Computed values

- tetragonal Bi1 Ir2 Y5 (I4/mcm, tetragonal): r²SCAN ħω_p 2.29 eV, Fermi velocity vF (rms) 2.58 ×10⁵ m/s, bulk resistivity × electron mean free path 26.6 ×10⁻¹⁶ Ω m², plasma frequency along the direction where it is lowest 2.18 eV, maximum plasma energy ħω_p 2.34 eV, product of resistivity and electron mean free path along the most favourable axis 26.5 ×10⁻¹⁶ Ω m²
- tetragonal Mg3 Pt4 Sn1 (I4/mmm, tetragonal): r²SCAN hyperbolic spectral bandwidth Δ(ħω) 0.00 eV, average interband ε₂ between 800 and 2500 nm 29
- tetragonal As1 Ge1 Te2 Zr2 (P4̄m2, tetragonal): r²SCAN+rVV10 calculated electronic band gap 0.0 eV
- orthorhombic Co1 Fe1 O5 P1 (Pnma, orthorhombic): HSE06 calculated electronic band gap 3.2 eV
- monoclinic Cu1 Na1 O2 (C2/m, monoclinic): r²SCAN+rVV10 G 40 GPa, elastic modulus (E) 102 GPa
- BeSeO3·H2O (P212121), interstitial O, in the growth that favours it most: r²SCAN with HSE06 band edges (remark: further charges may be stable) formation energy in the 0 charge state with the Fermi level at the valence band maximum 1.52 eV, formation energy in the -2 charge state with the Fermi level at the valence band maximum 9.58 eV
- rhombohedral Ca1 O6 Sc2 Zr1 (R3, rhombohedral): r²SCAN ab-plane hole mass 3.4 mₑ, hole effective mass along c 5.0 mₑ
- hexagonal Ag1 S8 Ta4 (P6₃/mmc, hexagonal): r²SCAN EFG tensor eigenvalue Vzz for Ag -1.40 ×10²¹ V/m², Ag-site field-gradient asymmetry parameter 0.00
- wadsleyite (Mg₂SiO₄) (Imma, orthorhombic), Mg vacancy (V_Mg), 4a position (0, 0, 0), optimal growth conditions for forming this defect: r²SCAN with HSE06 band edges (remark: further charges may be stable) formation energy in the +2 charge state with the Fermi level at the valence band maximum 4.98 eV, formation energy in the -1 charge state with the Fermi level at the valence band maximum 5.07 eV, formation energy in the -2 charge state with the Fermi level at the valence band maximum 7.26 eV
- NaRhZrO4 (Imma), F on O's site, site 8i at 0.21 0.25 0.0, in the growth that favours it most: r²SCAN with HSE06 band edges (remark: further charges may be stable) formation energy in the +1 charge state with the Fermi level at the valence band maximum -0.03 eV
- CaRhAu (Imma): r²SCAN hyperbolic spectral bandwidth Δ(ħω) 0.00 eV, average interband ε₂ between 800 and 2500 nm 40
- tetragonal Al5 Ge1 Ni4 Ta2 (I4/mmm, tetragonal): SevenNet-0 (machine-learned potential) arithmetic mean of the Voigt and Reuss shear moduli 30.72 GPa, Hill Young's modulus EH 87.51 GPa, max. Γ phonon freq. (computed cell) 356.1 cm⁻¹, VRH Poisson's ratio 0.424, polycrystalline P-wave velocity 5.382 km s⁻¹, S-wave velocity of the polycrystalline material 1.952 km s⁻¹
- orthorhombic La1 Pd1 Rh1 Y1 (Amm2, orthorhombic): r²SCAN product of resistivity and electron mean free path along the least favourable axis 21.7 ×10⁻¹⁶ Ω m²
- SrCrP2O7 (P21/c), at 600 K: r²SCAN+U third-order anharmonic force in classically sampled thermal configurations as a percent of the harmonic force 19, 4ph percentage of the scattering rate of heat-carrying modes 14, percentage of κ_lat carried by phonon coherences 39
- tetragonal Al3 Co4 Ge1 (P4/mmm, tetragonal): HISS (remark: doubtful: the cells may be in different spin or electronic states, so their differences needn't come from the stated change) average DOS within approximately ±0.2 eV of the Fermi level 0.289 states/eV per atom, spin polarization around the Fermi energy -18.28 %, largest atomic spin magnetic moment 1.041 μ_B
- monoclinic Ag1 O2 Pd1 (P2/m, monoclinic), CB electrons: r²SCAN with spin–orbit coupling (remark: The undoped crystal's own electrons and holes change the coefficient by 10 μV/K or more up to 10¹⁸ per cm³ at 300 K, up to 10²⁰ at 600 K and up to 10²⁰ at 900 K, and the second set's often at heavier doping and lower temperature too. Those values hang on the gap, and on giving electrons and holes the same relaxation time. r2SCAN usually makes a gap too narrow. HSE06 gives these bands a gap of 1.23 eV) maximum S²σ/τ at 300 K 12 ×10¹⁰ W/(m K² s), maximum S²σ/τ at 600 K 28 ×10¹⁰ W/(m K² s), maximum S²σ/τ at 900 K 45 ×10¹⁰ W/(m K² s)
- orthorhombic Ni3 Rh13 (Amm2, orthorhombic): r²SCAN average Bader volume of Ni 10.5 Å³, average Bader volume of Rh 13.9 Å³
- amorphous SnO₂, Br incorporated on the O site (Br_O), mean of the individual site values: r²SCAN (remark: the same calculation in HSE06 failed its lab check; a learned potential made the glass; only 3 of 6 sites gave a value) trap level Et − Ev (+1/-1) 2.00 eV
- orthorhombic Hg2 Pb3 Se2 Te3 (Immm, orthorhombic): MACE-MPA-0 (machine-learned potential) wavenumber of the lowest-lying optical phonon at the Brillouin zone centre (negative if imaginary) -64.07 cm⁻¹
- FeZn7 (Fm-3m): r²SCAN average Bader volume of Fe 13.2 Å³, average Bader volume of Zn 13.6 Å³
- tetragonal Al2 Ba1 Te4 (P4/nbm, tetragonal): r²SCAN with spin–orbit coupling intrinsic electrical conductivity divided by the relaxation time at 900 K 0.00011 ×10¹⁸ per Ω m s
- rhombohedral Fe3 Ir1 Si4 (R3, rhombohedral): PET-OMat-S (machine-learned potential) stiffness matrix element C44 101.1 GPa, VRH Poisson's ratio 0.274, polycrystalline P-wave velocity 6.417 km s⁻¹, S-wave velocity of the polycrystalline material 3.579 km s⁻¹, θD from elastic constants 522.2 K
- hexagonal Ca3 O5 Si1 (P6₃mc, hexagonal), CB electrons: r²SCAN with spin–orbit coupling 300 K Seebeck coefficient when doped to 1e+18 carriers per cubic centimeter -403 uV/K, 300 K Seebeck coefficient when doped to 1e+19 carriers per cubic centimeter -212 uV/K, 300 K Seebeck coefficient when doped to 1e+20 carriers per cubic centimeter -69 uV/K
- GaRhSe3 (Pnma), at 300 K: r²SCAN+rVV10 median speed of heat-carrying phonons along the highest-κ direction 1.8 km s⁻¹, median lifetime of heat-carrying phonons along the direction of highest thermal conductivity 27 ps
- β-In₀.₂₅Ga₁.₇₅O₃/β-Al₀.₇₅In₀.₅Ga₀.₇₅O₃ heterostructure (substrate: β-Ga₂O₃(010)): a dielectric-dependent hybrid with spin–orbit coupling (remark: this method failed a lab check: barrier for holes) valence band offset ΔEv (positive if lower in β-Al₀.₇₅In₀.₅Ga₀.₇₅O₃) -0.077 eV
- monoclinic As2 Cd3 O8 (P2₁/c, monoclinic): r²SCAN+rVV10 mass per unit volume 5.67 g/cm3, E_hull (compound itself excluded from the hull) 13 meV atom⁻¹, E_coh 3.98 eV/atom
- BaPb2BrF5 (P4/nmm): r²SCAN single-axis rms displacement u_rms (Ba, 0 K) 0.040 Å, single-axis rms displacement u_rms (Pb, 0 K) 0.036 Å, single-axis rms displacement u_rms (Br, 0 K) 0.058 Å, single-axis rms displacement u_rms (F, 0 K) 0.068 Å
- cubic Ba1 O3 Pd1 (Pm3̄m, cubic), (310) surface: r²SCAN WF 4.8 eV
- La3Co2B2N3 (I4/mmm): r²SCAN formation energy -1.1 eV/atom
- chalcopyrite AgGaS2 (I-42d), (110) surface, ending in S over AgGa, from the bulk band edges: HSE06 surface ionisation energy 6.5 eV
- hexagonal Ag3 Ge2 Si1 Y3 (P6̄2m, hexagonal): HSE06 calculated electronic band gap 0.0 eV
- monoclinic Cd1 Cl4 Ni1 (C2/m, monoclinic): HSE06 calculated smallest direct gap 4.51 eV